Computed values

Compound & Space group & Functional & Remark & Result \\
\hline
rhombohedral AgCoS2 & R-3m & r²SCAN & without LO-TO splitting & highest zone-center phonon 407 cm⁻¹ \\
tetragonal Zr4NbIn3 & I4/mcm & r²SCAN & - & mean Bader basin volume (Zr) 18.4 Å³; mean Bader basin volume (Nb) 20.5 Å³; mean Bader basin volume (In) 27.3 Å³ \\
tetragonal HfZrTiNb & P4mm & r²SCAN & - & absorption of a small sphere in water (400 to 700 nm) 14 μm²/μm³; absorption of a small sphere in water (700 to 1350 nm) 4.2 μm²/μm³ \\
orthorhombic MgMn2S4 & Imma & r²SCAN & - & largest spin moment within a sphere 4.28 μB; best other order less best altermagnet -25 meV per magnetic atom \\